Calculated properties

Crystal, Symmetry, System, Functional, Remark, Result
Ac2 Ir1 Mg1 O6, "P21/c, no. 14", -, r2SCAN, -, enthalpy of formation -2.77 eV/atom
O3 Sn1 Sr1, "Cmcm, no. 63", "interstitial Sn, defect formation energy minimized over growth conditions", r2SCAN with HSE06 band edges, further charges may be stable, formation energy in the +4 charge state with the Fermi level at the valence band maximum -3.93 eV; formation energy in the 0 charge state with the Fermi level at the valence band maximum 7.63 eV